Calculated properties

Compound & Space group & System & Theory & Result & experimental value \\
\hline
Ga6S2OSe6 & Imm2 & on the lattice of Al6S2OSe6 & HSE06 & calculated direct band gap 2.762 eV & - \\
FrPbSb & C2/m & (010) facet, 9.2 Å film & HISS & calculated direct band gap 0.424 eV & - \\
Cs2MgSiTe4 & I-42m & - & GW (G₀W₀@HSE06) & calculated direct band gap 3.289 eV & - \\
RbAlP & C2/m & +1.6% uniaxial strain along [010] & DD-r²SCANH & calculated direct band gap 1.779 eV & - \\
KAgHgS2 & C2/m & +3% biaxial strain in the (010) plane, other dimensions held & HSE06 & calculated direct band gap 1.175 eV; E(ε) − E(0) 4.897 meV atom⁻¹; avg. in-plane stress (+ = tension) 0.959 GPa & - \\
BaRhO6I & P312 & at 5 GPa & DD-r²SCANH & calculated direct band gap 4.681 eV & - \\
TeS2 & P-3m1 & - & GW (G₀W₀@HSE06) & calculated direct band gap 1.008 eV & - \\
AgCNS & Pnnm & +0.75% biaxial strain in the (001) plane & PBEsol & calculated direct band gap 2.112 eV & - \\
ZnSbS3 & C2/m & - & sX-LDA & calculated direct band gap 0.726 eV & - \\
chalcopyrite ZnGeAs2 & I-42d & +3% biaxial strain in the (100) plane, other dimensions held & HSE06 & calculated direct band gap 0.580 eV; E(ε) − E(0) 18.25 meV atom⁻¹; avg. in-plane stress (+ = tension) 4.119 GPa & unstrained ZnGeAs2 (chalcopyrite, I-42d): band gap = 1.15 eV (300 K) \\
PbZn3S2Se2 & Cmm2 & - & HLE17 & calculated direct band gap 2.485 eV & - \\
Sr2GeO2Se2 & C2/m & - & LDA & calculated direct band gap 1.535 eV & - \\
LiLuNiSn & F-43m & -2% biaxial strain in the (001) plane & HSE06 & calculated direct band gap 1.097 eV; E(ε) − E(0) 7.809 meV atom⁻¹; avg. in-plane stress (+ = tension) -3.866 GPa & - \\
Pb2GeO4 & P21/c & - & SCAN & calculated direct band gap 3.055 eV & - \\
CsK3AuCl3 & Pm-3m & -1.5% biaxial strain in the (111) plane & HSE06 & calculated direct band gap 4.692 eV & - \\
Cs2Cu2ZrTe4 & C222 & -0.75% biaxial strain in the (001) plane & r2SCAN & calculated direct band gap 1.867 eV & - \\
GaSeF & R3m & at 6 GPa & HSE06+D3 & calculated direct band gap 3.882 eV & - \\
LiInAs & P-3m1 & on the lattice of LiInP & HSE06 & calculated direct band gap 1.135 eV & - \\
2H-SiC & - & +1% uniaxial strain along [11-20] & SCAN & calculated direct band gap 4.369 eV & unstrained SiC (3C, F-43m): smallest direct gap = 6.0 eV (298 K) \\
AgZnAsO4 & I-4 & (100) surface, 12.4 Å film & HSE06 & calculated direct band gap 2.801 eV & - \\
Pb7S2Se2Te3 & R-3m & - & HSE06 & calculated direct band gap 0.955 eV & - \\
TeSe2 & P41212 & - & PBEsol & calculated direct band gap 0.687 eV & - \\
C4Br6 & C2/m & - & HSE06+D3(BJ) & calculated direct band gap 4.442 eV; harmonic mean of the directional hole effective masses 1.681 m₀ & - \\
Rb2PbCd2Se4 & C2/m & +3% uniaxial strain along [010], other dimensions held & TASK & calculated direct band gap 3.041 eV & - \\
BaGa2Te4 & Cccm & on the lattice of SrGa2Te4 & DD-PBE0 & calculated direct band gap 1.291 eV & - \\
Ga3BP3Sb & Amm2 & on the lattice of Al3BP3Sb & HSEsol+SOC & calculated direct band gap 1.339 eV & - \\
In5AgSeS7 & R3m & - & r2SCAN & calculated direct band gap 0.490 eV & - \\
Mg2ZnO3 & Immm & - & HSE06 & calculated direct band gap 5.322 eV & - \\
Sr2Zn3As2O2 & I4/mmm & (100) surface, 4.1 Å film & r2SCAN & calculated direct band gap 0.858 eV & - \\
LiNbO3-type ZnSnO3 & R3c & - & PBEsol & calculated direct band gap 1.248 eV & band gap = 3.4 eV \\
MgCaO2 & R-3m & - & HSE06 & calculated direct band gap 5.986 eV & - \\
double perovskite Cs2NaYBr6 & - & +0.8% biaxial strain in the (001) plane & PBE0@PBE & calculated direct band gap 6.455 eV & - \\